First-principles data

r²SCAN run on V₂Mn₃Si (#166) (remark: doubtful) finished: unit cell volume (hexagonal axes, 18 atoms) = 231.4 Å³
GGA-PBE run on Nb₈MnOs₆ (#35) finished: unit-cell volume = 982.8 Å³, number of formula units Z = 4, volume per atom = 16.38 Å³